Computed values

r²SCAN run on Cu9YCa2 (space group P63/mmc, #194) finished: Ca 3d partial density of states at the Fermi level per eV per Ca atom = 0.52, Y 4d partial density of states at the Fermi level per eV per Y atom = 1.06, Cu 3d partial density of states at the Fermi level per eV per Cu atom = 0.10
r2SCAN+rVV10 run on Ta2S5 (space group C2/m, #12) finished: V/N = 22 A^3/atom
r²SCAN run on Zr5Pd9P7 (space group Amm2) finished: elastic tensor component C44 = 47.0 GPa, elastic tensor component C55 = 66.6 GPa, elastic tensor component C66 = 74.9 GPa
r2SCAN+rVV10 shifted to the HSE06 gap run on OsNaCl6 (space group P42/m, #84) finished: RI (long-wavelength limit) = 2.14, ion-clamped dielectric constant = 4.58, real part of the complex refractive index at 589 nm = 2.44, birefringence in the long-wavelength limit = 0.029, optical anisotropy Δn (589 nm) = 0.138, direct absorption edge (α = 1 μm⁻¹) = 2.35 eV
HSE06 run on CuAlSe2 (copper aluminium diselenide) (space group P42/m, #84), biaxially strained by +1.5% in the (001) plane (remark: doubtful: two programs disagree under PBEsol) finished: minimum optical phonon frequency ω_min at the Γ point (imaginary modes negative) = 57.50 cm^-1
r2SCAN+rVV10 run on NpAg3Cl8 (space group R-3m, #166) finished: principal EFG component Vzz at the Ag site = -4.37 ×10²¹ V/m², Ag-site field-gradient asymmetry parameter = 0.43
r²SCAN run on GaCuSr (space group P-62m, #189) finished: mean atoms-in-molecules (AIM) charge on Sr = 1.27 e, mean atoms-in-molecules (AIM) charge on Cu = -0.76 e, mean atoms-in-molecules (AIM) charge on Ga = -0.51 e
r2SCAN+U run on NiRhTaO6 (space group P42nm), at 600 K finished: a-axis lattice thermal conductivity of a single 100 nm grain = 2.4 W/(m K), lattice contribution to the thermal conductivity along b within one grain of size 100 nm = 2.4 W/(m K), κL ∥ c (within one 100 nm grain) = 2.4 W/(m K)
r²SCAN run on Pd3FeSc4 (space group P4/mmm, #123) finished: logarithmic derivative of the magnetic moment with respect to volume = 2.01, inverse volume compressibility = 103 GPa
HSE06 run on InCoCsF6 (space group Imma, #74) finished: calculated band gap = 3.7 eV
r2SCAN+rVV10 run on BiZnO2F (space group P4mm) finished: energy above the hull (EAH) = 36 meV atom⁻¹, cohesive energy (E_coh) = 4.00 eV atom⁻¹, theoretical density = 7.64 g/cc, ΔHf (incl. SOC) = -1.753 eV atom⁻¹
r2SCAN+U run on Co12Sr18O35 (space group P1, #1) (remark: the magnetic order is undecided) finished: highest magnetic moment on any atom = 2.79 μB, magnetisation μ0M = 0.00 T, energetic preference for ferromagnetism over the lowest-lying alternative ordering = -131 meV per magnetic atom